Computed values

NdFeO3 (space group Pnma), T/K = 300 by r2SCAN+U -> κ_lat 6.1 W m⁻¹ K⁻¹, isotopically pure lattice thermal conductivity 6.1 W m⁻¹ K⁻¹, lattice thermal conductivity at a grain size of 100 nm 3.8 W m⁻¹ K⁻¹, lattice thermal diffusivity 2.2 mm²/s, isochoric volumetric heat capacity 2.80 MJ/(m³ K), heat-capacity-weighted anharmonic linewidth (% of frequency) 2.5
β-Zr2O(PO4)2, T/K = 300 by r2SCAN -> κ_lat 5.5 W m⁻¹ K⁻¹, isotopically pure lattice thermal conductivity 5.6 W m⁻¹ K⁻¹, lattice thermal conductivity at a grain size of 100 nm 4.0 W m⁻¹ K⁻¹, lattice thermal diffusivity 2.7 mm²/s, isochoric volumetric heat capacity 2.07 MJ/(m³ K), heat-capacity-weighted anharmonic linewidth (% of frequency) 2.1 [observed: thermal conductivity = 4.01 W/(m K) (β, ceramic, 298 K, about 96% dense)]
MgPtTeO6 (space group P-31c), at 600 K by r2SCAN -> κ_lat 7.7 W m⁻¹ K⁻¹, isotopically pure lattice thermal conductivity 7.8 W m⁻¹ K⁻¹, lattice thermal conductivity at a grain size of 100 nm 5.7 W m⁻¹ K⁻¹, lattice thermal diffusivity 2.3 mm²/s, isochoric volumetric heat capacity 3.32 MJ/(m³ K), heat-capacity-weighted anharmonic linewidth (% of frequency) 2.1
Ba2Sn (space group Pnma), T/K = 300 by r2SCAN -> κ_lat 0.79 W m⁻¹ K⁻¹, isotopically pure lattice thermal conductivity 0.79 W m⁻¹ K⁻¹, lattice thermal conductivity at a grain size of 100 nm 0.65 W m⁻¹ K⁻¹, lattice thermal diffusivity 0.86 mm²/s, isochoric volumetric heat capacity 0.92 MJ/(m³ K), heat-capacity-weighted anharmonic linewidth (% of frequency) 2.9
La2CoGaO6 (space group R-3), T/K = 300 by r2SCAN+U -> phonon thermal conductivity along the a axis 3.0 W m⁻¹ K⁻¹, lattice thermal conductivity κ_l in the b direction 3.0 W m⁻¹ K⁻¹, κ_lat (c axis) 3.9 W m⁻¹ K⁻¹
Cu6TaNbSe8 (space group F-43m), T/K = 300 by r2SCAN -> κ_lat 5.8 W m⁻¹ K⁻¹, isotopically pure lattice thermal conductivity 5.8 W m⁻¹ K⁻¹, lattice thermal conductivity at a grain size of 100 nm 2.4 W m⁻¹ K⁻¹, lattice thermal diffusivity 3.4 mm²/s, isochoric volumetric heat capacity 1.72 MJ/(m³ K), heat-capacity-weighted anharmonic linewidth (% of frequency) 1.9
Er(SeO3)F (space group P21/c), T/K = 600 by r2SCAN -> phonon thermal conductivity along the a axis 2.0 W m⁻¹ K⁻¹, lattice thermal conductivity κ_l in the b direction 1.5 W m⁻¹ K⁻¹, κ_lat (c axis) 1.5 W m⁻¹ K⁻¹
Cu(NO3)2 (space group P-1), T/K = 300 by r2SCAN+rVV10 -> κ_lat 3.7 W m⁻¹ K⁻¹, isotopically pure lattice thermal conductivity 3.7 W m⁻¹ K⁻¹, lattice thermal conductivity at a grain size of 100 nm 3.0 W m⁻¹ K⁻¹, lattice thermal diffusivity 1.5 mm²/s, isochoric volumetric heat capacity 2.43 MJ/(m³ K), heat-capacity-weighted anharmonic linewidth (% of frequency) 2.9
BaGdCuTe3 (space group Cmcm), T/K = 600 by r2SCAN+rVV10 -> phonon thermal conductivity along the a axis 1.2 W m⁻¹ K⁻¹, lattice thermal conductivity κ_l in the b direction 0.51 W m⁻¹ K⁻¹, κ_lat (c axis) 0.67 W m⁻¹ K⁻¹
Sr3ZnPtO6 (space group R-3c), at 300 K by r2SCAN -> κ_lat 2.3 W m⁻¹ K⁻¹, isotopically pure lattice thermal conductivity 2.3 W m⁻¹ K⁻¹, lattice thermal conductivity at a grain size of 100 nm 2.0 W m⁻¹ K⁻¹, lattice thermal diffusivity 0.91 mm²/s, isochoric volumetric heat capacity 2.54 MJ/(m³ K), heat-capacity-weighted anharmonic linewidth (% of frequency) 5.3
Zn3Se2S (space group Cc), T/K = 300 by r2SCAN -> phonon thermal conductivity along the a axis 15 W m⁻¹ K⁻¹, lattice thermal conductivity κ_l in the b direction 14 W m⁻¹ K⁻¹, κ_lat (c axis) 15 W m⁻¹ K⁻¹
BaGa2Te4 (space group P4/nbm), T/K = 600 by r2SCAN+rVV10 -> phonon thermal conductivity along the a axis 0.75 W m⁻¹ K⁻¹, lattice thermal conductivity κ_l in the b direction 0.75 W m⁻¹ K⁻¹, κ_lat (c axis) 1.4 W m⁻¹ K⁻¹
In2Se3 (space group Cc), T/K = 300 by r2SCAN+rVV10 -> phonon thermal conductivity along the a axis 2.5 W m⁻¹ K⁻¹, lattice thermal conductivity κ_l in the b direction 1.7 W m⁻¹ K⁻¹, κ_lat (c axis) 2.5 W m⁻¹ K⁻¹ [observed: In2Se3 (α): thermal conductivity = 1.05 W/(m K) (300 K); In2Se3 (β, R-3m): thermal conductivity = 60 W/(m K) (in the basal plane, 35 nm thick layer, micro-Raman with FEA)]
YNbRh2Bi2 (space group Pmn21), T/K = 600 by r2SCAN -> phonon thermal conductivity along the a axis 3.1 W m⁻¹ K⁻¹, lattice thermal conductivity κ_l in the b direction 2.5 W m⁻¹ K⁻¹, κ_lat (c axis) 3.1 W m⁻¹ K⁻¹
SiPN3 (space group Cc), T/K = 300 by r2SCAN -> κ_lat 97 W m⁻¹ K⁻¹, isotopically pure lattice thermal conductivity 98 W m⁻¹ K⁻¹, lattice thermal conductivity at a grain size of 100 nm 30 W m⁻¹ K⁻¹, lattice thermal diffusivity 49 mm²/s, isochoric volumetric heat capacity 1.96 MJ/(m³ K), heat-capacity-weighted anharmonic linewidth (% of frequency) 0.34
Y2CrSbO7 (space group Imma), T/K = 600 by r2SCAN+U -> phonon thermal conductivity along the a axis 2.0 W m⁻¹ K⁻¹, lattice thermal conductivity κ_l in the b direction 2.5 W m⁻¹ K⁻¹, κ_lat (c axis) 2.0 W m⁻¹ K⁻¹
TcO3F (space group P21/c), T/K = 300 by r2SCAN+rVV10 -> κ_lat 1.6 W m⁻¹ K⁻¹, lattice thermal conductivity at a grain size of 100 nm 1.4 W m⁻¹ K⁻¹, lattice thermal diffusivity 0.69 mm²/s, isochoric volumetric heat capacity 2.32 MJ/(m³ K)
BeCN2 (space group I-42d), T/K = 300 by r2SCAN -> phonon thermal conductivity along the a axis 20 W m⁻¹ K⁻¹, lattice thermal conductivity κ_l in the b direction 20 W m⁻¹ K⁻¹, κ_lat (c axis) 34 W m⁻¹ K⁻¹
Cd2Sn2SbAs3 (space group C2), T/K = 300 by r2SCAN+rVV10 -> phonon thermal conductivity along the a axis 5.4 W m⁻¹ K⁻¹, lattice thermal conductivity κ_l in the b direction 5.2 W m⁻¹ K⁻¹, κ_lat (c axis) 5.7 W m⁻¹ K⁻¹
Li3Ga(BO3)2 (space group P-1), T/K = 300 by r2SCAN -> phonon thermal conductivity along the a axis 7.0 W m⁻¹ K⁻¹, lattice thermal conductivity κ_l in the b direction 3.7 W m⁻¹ K⁻¹, κ_lat (c axis) 4.1 W m⁻¹ K⁻¹
BaY2F8 (space group P4/mmm), T/K = 300 by r2SCAN -> phonon thermal conductivity along the a axis 5.0 W m⁻¹ K⁻¹, lattice thermal conductivity κ_l in the b direction 5.0 W m⁻¹ K⁻¹, κ_lat (c axis) 3.6 W m⁻¹ K⁻¹ [observed: BaY2F8 (monoclinic, C2/m): thermal conductivity = 3.5 W/(m K) (300 K)]
CuMg2V2O8 (space group P21/c), T/K = 600 by r2SCAN -> phonon thermal conductivity along the a axis 3.8 W m⁻¹ K⁻¹, lattice thermal conductivity κ_l in the b direction 3.9 W m⁻¹ K⁻¹, κ_lat (c axis) 3.2 W m⁻¹ K⁻¹
SrCaTe2 (space group P4/mmm), T/K = 600 by r2SCAN+rVV10 -> κ_lat 3.5 W m⁻¹ K⁻¹, isotopically pure lattice thermal conductivity 3.5 W m⁻¹ K⁻¹, lattice thermal conductivity at a grain size of 100 nm 2.5 W m⁻¹ K⁻¹, lattice thermal diffusivity 2.9 mm²/s, isochoric volumetric heat capacity 1.19 MJ/(m³ K), heat-capacity-weighted anharmonic linewidth (% of frequency) 4.0
Sc4Te5Se (space group C2/m), T/K = 600 by r2SCAN+rVV10 -> phonon thermal conductivity along the a axis 1.2 W m⁻¹ K⁻¹, lattice thermal conductivity κ_l in the b direction 2.0 W m⁻¹ K⁻¹, κ_lat (c axis) 0.91 W m⁻¹ K⁻¹